First-principles data

TaCoIr (space group P6_3/mmc)
functional: MACE-MPA-0 (machine-learned potential)
cell volume (Z = 2): 84.21 Å³

WNi8Sb (space group R-3m)
functional: DFT (r2SCAN)
conventional cell volume (hexagonal axes, Z = 6): 708.0 Å³

Zr2Nb4C3N3 (space group P3m1)
functional: MACE-MPA-0 (machine-learned potential)
volume of the conventional unit cell (Z = 1): 138.1 Å³

Rb2Au6SiGe (space group R3m)
functional: SG4
volume of the unit cell (hexagonal axes): 695.6 Å³
number of formula units Z: 3

PbCd3S3Te (space group R3m)
functional: DFT (PBEsol)
volume of the unit cell (hexagonal axes): 686.4 Å³
number of atoms in the cell: 24

ZrTa3Si4 (space group Cmc21)
functional: DFT (PBEsol)
unit cell volume: 497.8 Å³
number of formula units Z: 4

cubic BaFeO3 (space group Pm-3m)
functional: PET-OMat-S (machine-learned potential)
volume of the conventional unit cell (5 atoms): 65.30 Å³
volume per atom: 13.06 Å³

NaAuS2 (space group P21/c)
functional: DFT (r2SCAN)
volume of the unit cell: 341.1 Å³
number of atoms in the cell: 16